Computed values

elpasolite Na$_{2}$LiAlH$_{6}$ by r2SCAN => cell volume (40 atoms) 387.4 Å³
AcHClI (R3m) by PET-MAD-S 1.6+D3(BJ) (machine-learned potential) => unit cell volume (hexagonal axes) 325.5 Å³, number of formula units Z 3
BS$_{2}$F$_{3}$ (C2/c, No. 15) by r2SCAN+rVV10 => unit cell volume 435.1 Å³, number of formula units Z 4
TcMn2C (Pnma) by r2SCAN => cell volume V (Z = 4) 178.6 Å³
NaTl$_{2}$InF$_{6}$ (Fm-3m, No. 225) by r2SCAN => unit cell volume (40 atoms) 646.8 Å³
ZrFe$_{2}$Si$_{2}$ (I4/mmm, No. 139) by LDA+U => cell volume 131.9 Å³, number of formula units Z 2, volume per atom 13.19 Å³
PtAu (Pm-3m, No. 221) by AM05 => cell volume 31.81 Å³, number of atoms in the cell 2
PdTaNbS6 (Cm) by PBE+D3(BJ) => unit-cell volume (18 atoms) 334.0 Å³
In$_{4}$Ga$_{2}$As$_{3}$Sb$_{3}$ (P3m1, No. 156) by rev-vdW-DF2 => unit-cell volume 374.1 Å³, number of atoms in the cell 12
La2MgZrO6 (P21/c) by r2SCAN => volume of the unit cell 265.2 Å³, number of formula units Z 2
InB$_{3}$N$_{4}$ (P-43m, No. 215) by GFN1-xTB (tight binding) => volume of the unit cell 65.61 Å³, number of atoms in the cell 8, volume per atom 8.201 Å³
AuGaSn (F-43m) by SevenNet-l3i5 (machine-learned potential) => unit cell volume (12 atoms) 277.3 Å³
GeBi$_{2}$S$_{4}$ (I-4m2, No. 119) by PBEsol => unit cell volume 335.1 Å³, number of atoms in the cell 14
Sn3Si2C3 (Fmm2) by OFR2 => cell volume V (Z = 4) 546.8 Å³
BiFeO3 (R3c) by PET-OMat-S (machine-learned potential) (remark: not the ground state) => conventional cell volume (hexagonal axes) 387.9 Å³, number of atoms in the cell 30
SnVO$_{4}$ (Cmmm, No. 65) by r2SCAN+rVV10 => unit cell volume (12 atoms) 130.2 Å³, volume per atom 10.85 Å³